First-principles data

## MnTe (space group P63/mmc)
GGA-PBEsol results
cell volume V: 85.96 Å³
number of atoms in the cell: 4

## Zn2Sn2Bi3As (space group C2)
LDA results
conventional cell volume (Z = 2): 486.9 Å³